Simulation summary

| Compound | Space group | Theory | Result |
|---|---|---|---|
| Pt3RhTa4 | C2/m, No. 12 | r²SCAN | DOS at the Fermi level (SOC included) 0.56 per eV per atom; cohesive energy with SOC 7.01 eV atom⁻¹ |
| AsIrMg | P-62m, No. 189 | r²SCAN | DOS at the Fermi level (SOC included) 0.24 per eV per atom |
| YPd4Au7 | P-1 | r²SCAN | DOS at the Fermi level (SOC included) 0.33 per eV per atom |
| Nb2CrPt9 | P4/mmm | r²SCAN | DOS at the Fermi level (SOC included) 0.29 per eV per atom; cohesive energy with SOC 5.77 eV atom⁻¹ |